Simulation summary

Crystal, Space group, Functional, "Unit cell volume (hexagonal axes, Z = 3) [Å³]"
rhombohedral TlHf4Zr2N7, R-3m, r²SCAN, 559.9